Calculated properties

r²SCAN+U gives monoclinic Mn3Cr(PO4)4 (space group No. 6) a calculated E_g^dir of 1.33 eV. HSE06 + SOC gives holes in Zr2Al4C5 (space group R-3m) a Seebeck coefficient (1e+18 cm⁻³ doping, 900 K) of -21 μV/K, a Seebeck coefficient (1e+19 cm⁻³ doping, 900 K) of -21 μV/K, a Seebeck coefficient (1e+20 cm⁻³ doping, 900 K) of -21 μV/K and a Seebeck coefficient (1e+21 cm⁻³ doping, 900 K) of -10 μV/K. DFT (r2SCAN) gives orthorhombic VPd2Pt5 (space group No. 55) a principal component of the electric field gradient at the vanadium site of -1.62 ×10²¹ V/m², a V NQCC (absolute value) of 2.03 MHz, a highest zero-field quadrupole resonance frequency of the V nuclei of 0.432 MHz, a principal component of the electric field gradient at the palladium site of -2.59 ×10²¹ V/m² and a Pd quadrupolar asymmetry parameter η_Q of 0.08. r²SCAN+rVV10 with HSE06 band edges predicts that Pt(111) on LaAlO3(11−20) (rhombohedral perovskite structure) has an n-type barrier height of 2.44 eV. r²SCAN+rVV10 gives monoclinic Cs6HBr5 (space group No. 12) a V/N of 45 Å3/atom. DFT (r2SCAN) gives C14 zirconium dialuminide an rms displacement of Zr along c at 298 K of 0.059 Å, a u_rms,⊥c(Zr, 298 K) of 0.060 Å, an rms displacement of Al along c at 298 K of 0.076 Å and a u_rms,⊥c(Al, 298 K) of 0.072 Å. DFT (r2SCAN) predicts that Pd2CuAgAu4 (space group P4/mmm) has a maximum ρλ over the transport axes of 11.6 ×10⁻¹⁶ Ω m². DFT (r2SCAN) predicts that tetragonal SrGa4Sn4 (space group No. 137) has a tin 5p occupation number per atom of 2.4 and an occupied Sn 5p band center relative to the Fermi level of -3.17 eV. DFT (r2SCAN) gives TlInS2-III (space group P63/mmc) (at 300 K) a phonon frequency at which cumulative κ_lat reaches 50% of the total of 49 cm^-1 and a phonon frequency at which cumulative κ_lat reaches 90% of the total of 179 cm^-1. r²SCAN+U predicts that Ag2CuMnO4 (space group P2/m) (at 600 K) has a frequency ω at which the normalized cumulative κ_L of 100 nm grains reaches 50% of 126 cm^-1 and a frequency ω at which the normalized cumulative κ_L of 100 nm grains reaches 90% of 352 cm^-1. DFT (r2SCAN) predicts that orthorhombic BaLaAlO4 (space group No. 19) (absolute temperature 300 K) has a phonon frequency at which cumulative κ_lat reaches 50% of the total of 51 cm^-1 and a phonon frequency at which cumulative κ_lat reaches 90% of the total of 193 cm^-1. DFT (r2SCAN) predicts that tetragonal CaIr2GaGe (space group No. 129) has a DOS at E_F of 0.35 per eV per atom. r²SCAN+rVV10 gives F-43m AlSb(110) on P213 FeSi(110) a work of separation of 2.36 J/m², a shortest interfacial contact distance of 2.37 Å and an interface dipole barrier of -0.897 eV. HSE06 + SOC predicts that electron transport in trigonal Ba3Zr2TiO9 (space group No. 164) has a maximum PF/τ at 300 K of 19 ×10¹⁰ W/(m K² s), a maximum PF/τ at 600 K of 56 ×10¹⁰ W/(m K² s) and a maximum PF/τ at 900 K of 86 ×10¹⁰ W/(m K² s). DFT (r2SCAN) predicts that monoclinic Ba3Al10TiO20 (space group No. 12) (absolute temperature 300 K) has a median mean free path of heat-carrying phonons of 60 nm, a median v_g (heat carriers) of 3.2 km/s and a median lifetime of heat-carrying phonons of 18 ps. r²SCAN+rVV10 gives a monoclinic W2Re3O2N8H5(010) slab (space group No. 8) a work function of 4.5 eV. DFT (r2SCAN) gives monoclinic Ca8Pt2Bi (space group No. 12) a V/N of 31 Å3/atom. DFT (r2SCAN) gives tetragonal MnFePd4Ga2 (space group No. 123) an interband part of Im ε(ω) at a photon energy of 3 eV of 11 and an interband part of Im ε(ω) at a photon energy of 5 eV of 7.3. HSE06 + SOC gives electron transport in orthorhombic CuS2F (space group No. 20) a Seebeck coefficient (1e+18 cm⁻³ doping, 900 K) of -6 μV/K, a Seebeck coefficient (1e+19 cm⁻³ doping, 900 K) of -7 μV/K, a Seebeck coefficient (1e+20 cm⁻³ doping, 900 K) of -9 μV/K and a Seebeck coefficient (1e+21 cm⁻³ doping, 900 K) of -28 μV/K. r²SCAN+rVV10 predicts that Pnma Sb2Se3(101) on Fm-3m CeO2(110) has a work of separation of 0.33 J/m², a shortest interfacial contact distance of 2.94 Å and an interface dipole barrier of 0.32 eV. r²SCAN+rVV10 gives amorphous Ge41S59 (remark: a learned potential made the glass; this method failed its lab check; its conductivities tend to be low) a harmonic (Allen-Feldman) thermal conductivity at 600 K of 0.234 W/mK. hybrid DFT (HSE06) predicts that Li5Ni4CoO10 (space group C2/m) has a calculated band gap E_g of 0.5 eV. DFT (r2SCAN) predicts that monoclinic YAl3O6 (space group No. 14) (without spin polarization) has a crystallographic density D_x of 4.56 g/cm^3 and a cohesive energy E_c of 6.63 eV atom⁻¹. r²SCAN+rVV10 gives tetragonal Ga2BiSb (space group No. 122) (remark: only rough, in a semimetal) a middle principal plasma frequency normalised by the highest of 0.97. DFT (r2SCAN) predicts that La2Ga3Ge2 (space group C2/m) has a principal component of the electric field gradient at the lanthanum site of 3.87 ×10²¹ V/m², a La quadrupolar asymmetry parameter η_Q of 0.72, a La NQCC (absolute value) of 19.3 MHz, a highest zero-field quadrupole resonance frequency of the La nuclei of 3.90 MHz, a principal component of the electric field gradient at the germanium site of 5.67 ×10²¹ V/m² and a Ge quadrupolar asymmetry parameter η_Q of 0.20. DFT (r2SCAN) predicts that tetragonal CaC2 (calcium acetylide) (space group No. 136) has a maximum zone-centre phonon frequency ω_max of the modelled cell of 1949 cm^-1. r²SCAN and r²SCAN+rVV10 gives triclinic C5H5N2NaO4 (space group No. 2) a clamped-ion dielectric permittivity ε(∞) of 2.88, an ionic dielectric constant of 1.88, a refr. index of 1.70, a linear birefringence of 0.501, a R (below E_g) of 0.067 and an electronic part of the polarisability (α_el) of 16.0 Å³ per formula unit. r²SCAN+rVV10 predicts that triclinic RbSbH2Cl8 (space group No. 2) has a V/N of 27 Å3/atom. DFT (r2SCAN) gives triclinic K2Cu(SeO4)2 (space group No. 2) an energy above the convex hull of 0.0 meV per atom, a cohesive energy E_c of 3.74 eV atom⁻¹ and a crystallographic density D_x of 3.05 g/cm^3. DFT (r2SCAN) predicts that cubic V6MnFe (space group No. 200) has a reflectance at 450 nm of 55 %, a reflectance at 550 nm of 65 %, a reflectance at 633 nm of 67 % and a reflectance at 650 nm of 67 %. hybrid DFT (HSE06) gives triclinic C12H34N2Nd2O26P4 (space group No. 2) (remark: 4f levels left out) a calculated E_g^dir of 5.61 eV. DFT (r2SCAN) predicts that orthorhombic Ta3Mn (space group No. 71) has an average Ta Bader charge of 0.23 e and an average Mn Bader charge of -0.70 e.